{"compound": "triclinic WMoRuCo5", "space_group": "#1", "method": "HISS", "remark": "doubtful: it includes the strain energy of another functional's geometry", "energy relative to the ordered Amm2 structure [meV atom⁻¹]": -2.230}
{"compound": "orthorhombic Yb3Ag2HgGe3", "space_group": "#44", "method": "r2SCAN", "energy relative to the ordered Amm2 structure [meV atom⁻¹]": 0.566}